Computed values

When triclinic Fe₅B₁₂N₁₂Se₂S₃ (space group P1, no. 1) is calculated with r2SCAN, the unit cell volume (68 atoms) is 893.5 Å³. We ran r2SCAN on WP (space group F-43m) and found that its conventional cell volume is 156.8 Å³ and its number of formula units Z is 4. We ran PET-OMat-S (machine-learned potential) on orthorhombic CoNiZnO₄ (space group Imma, no. 74) and found that its unit-cell volume is 282.7 Å³, its number of formula units Z is 4 and its volume per atom is 10.10 Å³. We ran r2SCAN+rVV10 on rhombohedral Th₃O₄S (space group R3̄m, no. 166) and found that its conventional cell volume (hexagonal axes, 24 atoms) is 405.4 Å³. We ran r2SCAN+U+rVV10 on La2CuO2(O2)2 (space group P-1) and found that its unit cell volume (Z = 1) is 111.1 Å³. When Ga2AlP3 (space group P3m1) is calculated with MACE-MPA-0 (machine-learned potential), the volume of the conventional unit cell is 125.1 Å³ and the number of formula units Z is 1. We ran MACE-MPA-0 (machine-learned potential) on Sr3Zn2O5 (space group Immm) and found that its unit cell volume (Z = 2) is 296.2 Å³. When trigonal Cd₆STe₅ (space group P3m1, no. 156) is calculated with r2SCAN, the unit-cell volume is 402.7 Å³ and the number of formula units Z is 1. When tetragonal ordered Sn₀.₅Ge₀.₅Se₀.₇₅Te₀.₂₅ (space group P4/mmm, no. 123) is calculated with PET-OMAD-S (machine-learned potential), the unit cell volume is 201.4 Å³ and the number of atoms in the cell is 8. When Pt2InSe3 (space group P-3m1) is calculated with r2SCAN, the unit-cell volume is 260.3 Å³ and the number of formula units Z is 2. We ran PBEsol on rhombohedral VIn₃O₆ (space group R3, no. 146) and found that its unit cell volume (hexagonal axes, Z = 3) is 358.0 Å³ and its volume per atom is 11.93 Å³. When monoclinic CaBi₂SO₃ (space group Cm, no. 8) is calculated with PBEsol, the volume of the conventional unit cell is 287.7 Å³, the number of formula units Z is 2 and the volume per atom is 20.55 Å³.